DFT results

When Ba(OH)Cl·4H2O in P-1 is calculated with r2SCAN+rVV10, the electric field gradient Vzz at Ba is 6.08 ×10²¹ V/m², the (Vxx − Vyy)/Vzz at the Ba site is 0.46, the modulus of the barium nuclear quadrupole coupling e²Qq/h is 34.7 MHz, the highest NQR transition frequency for Ba is 18.0 MHz, the electric field gradient Vzz at Cl is 0.80 ×10²¹ V/m² and the (Vxx − Vyy)/Vzz at the Cl site is 0.44.
When La4PtAsTe2 in P2/m is calculated with r2SCAN+rVV10, the electric field gradient Vzz at As is 2.54 ×10²¹ V/m², the (Vxx − Vyy)/Vzz at the As site is 0.32, the modulus of the arsenic nuclear quadrupole coupling e²Qq/h is 19.1 MHz and the highest NQR transition frequency for As is 9.70 MHz.
When Hf2Zn2In in P4/mbm is calculated with r2SCAN meta-GGA, the electric field gradient Vzz at Hf is -21.7 ×10²¹ V/m², the (Vxx − Vyy)/Vzz at the Hf site is 0.45, the modulus of the hafnium nuclear quadrupole coupling e²Qq/h is 1769 MHz, the highest NQR transition frequency for Hf is 371 MHz, the electric field gradient Vzz at Zn is -5.59 ×10²¹ V/m² and the (Vxx − Vyy)/Vzz at the Zn site is 0.98.
When Ti2Ta3Rh in C2/m is calculated with r2SCAN meta-GGA, the electric field gradient Vzz at Rh is 7.80 ×10²¹ V/m² and the (Vxx − Vyy)/Vzz at the Rh site is 0.62.